Calculated properties

Calculations on the (100) surface of GaAlN2 (space group Pna21) (8.2 Å film) with HSE06 hybrid DFT yield a mean distance to the nearest neighbour of 1.831 Å, a distance between the film's outermost nuclei of 6.300 Å and a shortest distance between two atoms of 1.757 Å.

With r2SCAN meta-GGA, we obtain for Ba2AlP2 (space group Cmc21) (on the lattice of Ba2InP2) a mean distance to the nearest neighbour of 2.748 Å and a mean distance from the Al site to its 3 nearest neighbours of 2.425 Å.

With r2SCAN meta-GGA, we obtain for a (100)-oriented surface of Ga5NAs4 (space group Imm2, orthorhombic) (7.7 Å slab) a mean distance to the nearest neighbour of 2.225 Å, a distance between the film's outermost nuclei of 6.514 Å and a shortest distance between two atoms of 1.867 Å.

With GGA-PBEsol, we obtain for Ag2MgGeS4 (space group I-42m, tetragonal) (in the K2MgGeS4 lattice) a mean distance to the nearest neighbour of 2.515 Å and a mean distance from the Ag site to its 10 nearest neighbours of 3.254 Å.

With r2SCAN meta-GGA, we obtain for CaAuZn2Ga (space group I4mm) (on the lattice of SrAuZn2Ga) a mean distance to the nearest neighbour of 2.716 Å and a mean distance from the Ca site to its 16 nearest neighbours of 3.413 Å.

Calculations on Mo5Ge3 (space group I4/mcm) (+1.5% uniaxial strain along [001], other dimensions held) with r2SCAN meta-GGA yield a mean distance to the nearest neighbour of 2.568 Å, a shortest distance from Ge to its first shell of neighbours of 2.516 Å and a longest distance from Ge to its first shell of neighbours of 2.854 Å.

With r2SCAN meta-GGA, we obtain for WMoIrCo (space group Pmmm, orthorhombic) (in the WMoIrPt lattice) a mean distance to the nearest neighbour of 2.730 Å and a mean distance from the Co site to its 12 nearest neighbours of 2.768 Å.

Calculations on MoTiSSe3 (space group Pm, monoclinic) (in the HfTiSSe3 lattice) with r²SCAN+rVV10 yield a mean distance to the nearest neighbour of 2.515 Å and a mean distance from the Mo site to its 6 nearest neighbours of 2.575 Å.